ordered RbTe0.5S0.5 (#62) / Boltzmann equation in r2SCAN / mean width of the phonons, as a share of their frequency, at 300 K by the Boltzmann equation in r2SCAN 3.66 %